triclinic KNa(HNO3)4(NO3)2 in P1 was studied in r2SCAN+D3, where its magnetic moment equals 0.00 μB per formula unit. Within OFR2, orthorhombic CoAg3Ti3Al in C222 (remark: doubtful; another spin order may be lower) is found to have a total magnetic moment of 2.20 μB/formula unit. HfTaCr2C4 in R-3m was studied in AM05 (remark: another spin order may be lower), where its total spin moment equals 2.55 μB per formula unit. Within r2SCANh, orthorhombic Sr2AgO3 in Immm is found to have a net moment of 0.00 μB per formula unit. hexagonal Fe4SiAs3 in P63/mmc was studied in DFT (r2SCAN), where its net magnetic moment equals 0.10 μB/formula unit. tetragonal SrSc2O2 in I4/mmm was studied in DFT (r2SCAN) (remark: the magnetic order is undecided), where its magnetic moment equals 0.38 μB per formula unit. Within DFT (r2SCAN), monoclinic Na4Ru(NO2)6·H2O in C2/c is found to have a total magnetic moment per formula unit of 0.00 μB. Within DFT (r2SCAN), tetragonal V6CN2 in P42/mnm is found to have a total spin moment per formula unit of 0.51 μB.